AgSe$_2$Y [P2$_1$2$_1$2$_1$] by r²SCAN+rVV10 -> net moment 0.00 μB per formula unit
LaFe2 [Fd-3m] by HSEsol -> net moment 4.70 μB per formula unit